{"compound": "La2SnBi4", "space_group": "I4/mmm", "method": "r²SCAN+rVV10", "width of the energy range where the principal components of Re ε differ in sign [eV]": 0.00, "⟨ε2^inter⟩ (800–2500 nm)": 35}
{"compound": "Sc2Rh5AuB2", "space_group": "P4/mbm", "method": "DFT-r2SCAN", "width of the energy range where the principal components of Re ε differ in sign [eV]": 0.00, "⟨ε2^inter⟩ (800–2500 nm)": 24}
{"compound": "Mg2Pt2Al3", "space_group": "C2/m", "method": "DFT-r2SCAN", "width of the energy range where the principal components of Re ε differ in sign [eV]": 0.00, "⟨ε2^inter⟩ (800–2500 nm)": 29}
{"compound": "θ-CuGa2", "space_group": "P4/mmm", "method": "DFT-r2SCAN", "width of the energy range where the principal components of Re ε differ in sign [eV]": 0.00, "⟨ε2^inter⟩ (800–2500 nm)": 22}